Calculated properties

With G0W0 with the Bethe-Salpeter equation (from r2SCAN), we obtain for Sc2Ti2O7 (C2/m) an energy of the lowest direct exciton by G0W0 and the Bethe-Salpeter equation of 4.76 eV and a calculated binding energy of the exciton that the optical gap counts of 1.32 eV.